Calculated properties

Calculations on Ag₃Cd₄ [No. 71] with r2SCAN yield a ΔE_hull of 15 meV/atom, an E_coh of 1.89 eV per atom, a total density of states (TDOS) at EF of 0.24 per eV per atom, an unenhanced Sommerfeld coefficient γ of 3.92 mJ/(mol K²) and a mass density of 9.63 g cm⁻³. Calculations on Cu₇La₃Si₄ [No. 12] with r2SCAN yield a ΔE_hull of 126 meV/atom, an E_coh of 4.51 eV per atom, a total density of states (TDOS) at EF of 0.36 per eV per atom, an unenhanced Sommerfeld coefficient γ of 11.8 mJ/(mol K²) and a mass density of 6.66 g cm⁻³. With r2SCAN, we obtain for FeMo₅ [No. 65] a ΔE_hull of 99 meV/atom, an E_coh of 5.37 eV per atom, a total density of states (TDOS) at EF of 0.64 per eV per atom, an unenhanced Sommerfeld coefficient γ of 9.06 mJ/(mol K²) and a mass density of 9.82 g cm⁻³. Calculations on Nb6RuPt [Pm-3] with r2SCAN yield a ΔE_hull of 0.0 meV/atom, an E_coh of 6.69 eV per atom, a total density of states (TDOS) at EF of 0.57 per eV per atom, an unenhanced Sommerfeld coefficient γ of 10.72 mJ/(mol K²), a mass density of 10.32 g cm⁻³ and an E_form (SOC) of -0.371 eV per atom. Calculations on IrMoNbRh [No. 47] with r2SCAN yield a ΔE_hull of 52 meV/atom, an E_coh of 6.56 eV per atom, a total density of states (TDOS) at EF of 0.74 per eV per atom, an unenhanced Sommerfeld coefficient γ of 6.96 mJ/(mol K²), a mass density of 13.27 g cm⁻³ and an E_form (SOC) of -0.405 eV per atom. Calculations on InSn [P4/mmm] with r2SCAN yield a ΔE_hull of 121 meV/atom, an E_coh of 2.71 eV per atom, a total density of states (TDOS) at EF of 0.50 per eV per atom, an unenhanced Sommerfeld coefficient γ of 2.36 mJ/(mol K²), a mass density of 7.17 g cm⁻³ and an E_form (SOC) of 0.124 eV per atom. With r2SCAN, we obtain for As₅SSc₆ [No. 12] a ΔE_hull of 0.0 meV/atom, an E_coh of 5.16 eV per atom, a total density of states (TDOS) at EF of 0.18 per eV per atom, an unenhanced Sommerfeld coefficient γ of 5.2 mJ/(mol K²) and a mass density of 4.67 g cm⁻³. Calculations on La₄Si₃Zn [No. 25] with r2SCAN yield a ΔE_hull of 34 meV/atom, an E_coh of 4.59 eV per atom, a total density of states (TDOS) at EF of 0.50 per eV per atom, an unenhanced Sommerfeld coefficient γ of 9.36 mJ/(mol K²) and a mass density of 5.53 g cm⁻³. With r2SCAN, we obtain for Ag₂Au₈Zn [No. 12] a ΔE_hull of 13 meV/atom, an E_coh of 3.23 eV per atom, a total density of states (TDOS) at EF of 0.25 per eV per atom, an unenhanced Sommerfeld coefficient γ of 6.6 mJ/(mol K²), a mass density of 16.32 g cm⁻³ and an E_form (SOC) of -0.082 eV per atom. Calculations on AuTeY₄ [No. 62] with r2SCAN yield a ΔE_hull of 44 meV/atom, an E_coh of 4.54 eV per atom, a total density of states (TDOS) at EF of 0.68 per eV per atom, an unenhanced Sommerfeld coefficient γ of 9.66 mJ/(mol K²), a mass density of 6.83 g cm⁻³ and an E_form (SOC) of -0.858 eV per atom. Calculations on CrH₆MgNa₂ [No. 123] with r2SCAN yield a ΔE_hull of 38 meV/atom, an E_coh of 2.35 eV per atom, a total density of states (TDOS) at EF of 0.07 per eV per atom, an unenhanced Sommerfeld coefficient γ of 1.6 mJ/(mol K²) and a mass density of 2.01 g cm⁻³. Calculations on RhPd4Pt5 [P4/mmm] with r2SCAN yield a ΔE_hull of 2 meV/atom, an E_coh of 5.06 eV per atom, a total density of states (TDOS) at EF of 1.46 per eV per atom, an unenhanced Sommerfeld coefficient γ of 34.3 mJ/(mol K²), a mass density of 16.65 g cm⁻³ and an E_form (SOC) of -0.042 eV per atom. Calculations on SrIn2SnBi2 [Pmc21] with r²SCAN+rVV10 yield a ΔE_hull of 144 meV/atom, an E_coh of 2.88 eV per atom, a total density of states (TDOS) at EF of 0.28 per eV per atom, an unenhanced Sommerfeld coefficient γ of 3.90 mJ/(mol K²), a mass density of 7.29 g cm⁻³ and an E_form (SOC) of -0.241 eV per atom. Calculations on LaSr₂Zn₉ [No. 166] with r2SCAN yield a ΔE_hull of 62 meV/atom, an E_coh of 1.97 eV per atom, a total density of states (TDOS) at EF of 0.47 per eV per atom, an unenhanced Sommerfeld coefficient γ of 13.2 mJ/(mol K²) and a mass density of 6.26 g cm⁻³. Calculations on Bi₂Ga₃ [No. 167] with r²SCAN+rVV10 yield a ΔE_hull of 178 meV/atom, an E_coh of 2.66 eV per atom, a total density of states (TDOS) at EF of 0.34 per eV per atom, an unenhanced Sommerfeld coefficient γ of 4.00 mJ/(mol K²), a mass density of 7.87 g cm⁻³ and an E_form (SOC) of 0.196 eV per atom. With r2SCAN, we obtain for CuRu₃Zr₄ [No. 47] a ΔE_hull of 23 meV/atom, an E_coh of 6.25 eV per atom, a total density of states (TDOS) at EF of 0.49 per eV per atom, an unenhanced Sommerfeld coefficient γ of 9.28 mJ/(mol K²) and a mass density of 8.77 g cm⁻³.